Compound  Space group  Method  Result
RaCu2Si2  I4/mmm  r²SCAN  net moment 0.00 μB/atom
CsGa4Pt4  I4/m, No. 87  r²SCAN+rVV10  energy of formation -0.52 eV/atom